KTiVBr6 [C2/c] was studied in r²SCAN+U+rVV10, where its ⟨μ_spin(Ti)⟩ including induced moments equals 1 Bohr magnetons and its ⟨μ_spin(V)⟩ including induced moments equals 3 Bohr magnetons. cobaltaustinite (CaCo(AsO4)(OH)) was studied in r²SCAN+U, where its ⟨μ_spin(Co)⟩ including induced moments equals 3 Bohr magnetons. RuBrCl2 [Ama2] was studied in r2SCAN, where its ⟨μ_spin(Ru)⟩ including induced moments equals 0.31 Bohr magnetons. Within r2SCAN, CaInIrO6 [No. 163] is found to have a ⟨μ_spin(Ir)⟩ including induced moments of 1.97 Bohr magnetons. VNiGe [P63/mmc] was studied in r2SCAN, where its ⟨μ_spin(V)⟩ including induced moments equals 2 Bohr magnetons. FeSnF4 [No. 14] was studied in r²SCAN+U, where its ⟨μ_spin(Fe)⟩ including induced moments equals 4 Bohr magnetons. Within r²SCAN+U, EuCd2 [No. 74] is found to have a ⟨μ_spin(Eu)⟩ including induced moments of 7.45 Bohr magnetons. Within r²SCAN+rVV10, CoN2F2 [No. 164] is found to have a ⟨μ_spin(Co)⟩ including induced moments of 3 Bohr magnetons. Within r²SCAN+U, TlTiF4 [C2/c] is found to have a ⟨μ_spin(Ti)⟩ including induced moments of 1 Bohr magnetons. Within r²SCAN+U, NiPt(BO3)2 [No. 148] is found to have a ⟨μ_spin(Ni)⟩ including induced moments of 2 Bohr magnetons. Within r2SCAN, Ba3Y2OsO9 [No. 164] is found to have a ⟨μ_spin(Os)⟩ including induced moments of 1.97 Bohr magnetons. ScZrSi [No. 189] was studied in r2SCAN (remark: With all its spins parallel, the crystal lies 15 meV per spin above this order in r2SCAN, which is far more than in the model. So its spins don't follow the model, and none of these values can be relied on), where its ⟨μ_spin(Zr)⟩ including induced moments equals 1.8 Bohr magnetons. Within r²SCAN+U, CoSbF5 [C2/c] is found to have a ⟨μ_spin(Co)⟩ including induced moments of 3 Bohr magnetons.